First-principles data

r²SCAN predicts that La₈RuGa₂ in No. 12 has a mean atoms-in-molecules (AIM) charge on La of 0.70 e, a mean atoms-in-molecules (AIM) charge on Ru of -2.12 e and a mean atoms-in-molecules (AIM) charge on Ga of -1.75 e.
r²SCAN gives Cr₆CN₂ in No. 162 a mean atoms-in-molecules (AIM) charge on Cr of 0.85 e, a mean atoms-in-molecules (AIM) charge on C of -1.80 e and a mean atoms-in-molecules (AIM) charge on N of -1.64 e.
r²SCAN gives SrPoO₃ in No. 14 a mean atoms-in-molecules (AIM) charge on Sr of 1.64 e, a mean atoms-in-molecules (AIM) charge on Po of 2.21 e and a mean atoms-in-molecules (AIM) charge on O of -1.28 e.
r²SCAN predicts that CuSbS in No. 62 has a mean atoms-in-molecules (AIM) charge on Cu of 0.44 e, a mean atoms-in-molecules (AIM) charge on Sb of 0.39 e and a mean atoms-in-molecules (AIM) charge on S of -0.83 e.
r²SCAN gives MgAg₇Zn₄ in No. 2 a mean atoms-in-molecules (AIM) charge on Mg of 1.57 e, a mean atoms-in-molecules (AIM) charge on Ag of -0.35 e and a mean atoms-in-molecules (AIM) charge on Zn of 0.22 e.
r2SCAN+U predicts that CaFe₂O₄ in No. 63 has a mean atoms-in-molecules (AIM) charge on Ca of 1.57 e, a mean atoms-in-molecules (AIM) charge on Fe of 1.88 e and a mean atoms-in-molecules (AIM) charge on O of -1.33 e.
r2SCAN+rVV10 predicts that Rb₄CrNp₃S₈ in No. 166 has a mean atoms-in-molecules (AIM) charge on Rb of 0.79 e, a mean atoms-in-molecules (AIM) charge on Cr of 1.38 e, a mean atoms-in-molecules (AIM) charge on Np of 1.90 e and a mean atoms-in-molecules (AIM) charge on S of -1.28 e.
r2SCAN+rVV10 predicts that RbI2Br4 in Fddd has a mean atoms-in-molecules (AIM) charge on Rb of 0.87 e, a mean atoms-in-molecules (AIM) charge on I of 0.37 e and a mean atoms-in-molecules (AIM) charge on Br of -0.40 e.
r²SCAN gives Na₂HfGe₂O₇ in No. 2 a mean atoms-in-molecules (AIM) charge on Na of 0.89 e, a mean atoms-in-molecules (AIM) charge on Hf of 2.78 e, a mean atoms-in-molecules (AIM) charge on Ge of 2.48 e and a mean atoms-in-molecules (AIM) charge on O of -1.36 e.
r²SCAN gives Y₄CNS₂ in No. 164 a mean atoms-in-molecules (AIM) charge on Y of 1.84 e, a mean atoms-in-molecules (AIM) charge on C of -2.30 e, a mean atoms-in-molecules (AIM) charge on N of -2.06 e and a mean atoms-in-molecules (AIM) charge on S of -1.49 e.
r²SCAN gives Sr₂AuSn in No. 11 a mean atoms-in-molecules (AIM) charge on Sr of 1.36 e, a mean atoms-in-molecules (AIM) charge on Au of -1.44 e and a mean atoms-in-molecules (AIM) charge on Sn of -1.27 e.
r²SCAN gives MgPt₃Ga₂ in No. 191 a mean atoms-in-molecules (AIM) charge on Mg of 1.60 e, a mean atoms-in-molecules (AIM) charge on Pt of -1.03 e and a mean atoms-in-molecules (AIM) charge on Ga of 0.75 e.